Calculated properties

* orthorhombic ScAlTe$_3$ (010) surface (Ama2), top layer Te, then Te and Al: r²SCAN+rVV10 cleavage energy per unit area 10.3 meV Å⁻², azimuthally averaged tensile surface stress 0.0 N/m
* tetragonal Ba$_3$Sc$_2$O$_5$Br$_2$ (I4/mmm): HSE06+D3 mean atomic volume 18.3 Å^3/atom
* low-temperature tetragonal La$_2$NiO$_4$ (100) surface, top layer half a plane of O, then O, from the bulk band edges: r²SCAN+U surface electron affinity χ 2.49 eV
* trigonal CsTbGeBr$_6$ (P312): r²SCAN+rVV10 electron eff. mass (ab plane) 1.7 m_0, electron effective mass along [001] 2.2 m_0
* orthorhombic BiSc$_5$Te$_4$ (Immm): r²SCAN+rVV10 avg. Bader charge (Bi) -1.62 e, avg. Bader charge (Sc) 1.52 e, avg. Bader charge (Te) -1.49 e
* Fe2PtAlC (P4/mmm), on the lattice of Fe2NiAlC: DFT-LDA net spin moment 0.00 Bohr magnetons per atom
* Ba2Mg4Ge3Bi (P-4m2): r2SCAN meta-GGA EFG tensor eigenvalue V$_{zz}$ for Ba 3.77 ×10²¹ V/m², asymmetry parameter of the electric field gradient at Ba 0.42, magnitude of C$_Q$(Ba) 21.5 MHz, highest Ba NQR frequency 11.1 MHz, EFG tensor eigenvalue V$_{zz}$ for Bi -57.9 ×10²¹ V/m², asymmetry parameter of the electric field gradient at Bi 0.00
* spinel Dy$_2$MgSe$_4$: r2SCAN meta-GGA (remark: 4f moments left out) net spin moment 0.00 Bohr magnetons per atom
* orthorhombic Mo$_2$SiP (Imm2): r2SCAN meta-GGA EFG tensor eigenvalue V$_{zz}$ for Si 2.24 ×10²¹ V/m², asymmetry parameter of the electric field gradient at Si 0.96, EFG tensor eigenvalue V$_{zz}$ for P -0.98 ×10²¹ V/m², asymmetry parameter of the electric field gradient at P 0.50
* LaTe2 (P4/nmm): r²SCAN+rVV10 first-neighbor distance r(Te–Te) 3.22 Å, nearest-neighbour La–Te distance 3.32 Å
* La4Mg (I4/mmm): r2SCAN meta-GGA net spin moment 0.13 Bohr magnetons per atom
* tetragonal CePu$_2$PN$_5$ (I4/mcm): r2SCAN meta-GGA local magnetic moment on Ce 0.90 μB, local magnetic moment on Pu 4.08 μB
* PbCeI6 (C2/c): r²SCAN+rVV10 avg. Bader charge (Pb) 1.00 e, avg. Bader charge (Ce) 1.85 e, avg. Bader charge (I) -0.47 e
* Cu0.35Ag0.65GaTe2 (I-42d), random alloy: r²SCAN+rVV10 mean atomic volume 29.0 Å^3/atom
* junction between Cd$_{0.8125}$Hg$_{0.1875}$Se and Cd$_{0.1875}$Zn$_{0.8125}$Te on GaSb(001): HSE06 + spin-orbit coupling conduction-band offset (Cd0.1875Zn0.8125Te minus Cd0.8125Hg0.1875Se) 1.432 eV, valence-band offset (Cd0.8125Hg0.1875Se minus Cd0.1875Zn0.8125Te) -0.675 eV, calculated band gap E$_g$ of Cd0.8125Hg0.1875Se 1.035 eV, calculated band gap E$_g$ of Cd0.1875Zn0.8125Te 1.793 eV
* Nb2WC3 (P-62m), (30-31) surface: r2SCAN meta-GGA work function φ 3.61 eV